[HSE06 hybrid DFT] rock-salt baria (Fm-3m) (remark: or more): smallest HSE06-calculated vertical energy difference between the electron band and the next band near the CB edge = 3 eV